Formula & Space group & Method & Result \\
\hline
orthorhombic Ni5Ga3Sn2 & Cmcm, No. 63 & PBE & volume of the unit cell (40 atoms) 582.0 Å³; volume per atom 14.55 Å³ \\
FrRbKH3 & C2/m & PET-MAD-S 1.6 (machine-learned potential) & volume of the unit cell 674.8 Å³; number of atoms in the cell 24 \\
rhombohedral thallium arsenic selenide (Tl3AsSe3) & R3m, No. 160 & vdW-DF-cx & volume of the unit cell (hexagonal axes) 589.9 Å³; number of atoms in the cell 21 \\
rhombohedral Th2Mn6CoNiP24 & R-3, No. 148 & r²SCAN & volume of the unit cell (hexagonal axes) 1465 Å³; number of atoms in the cell 102 \\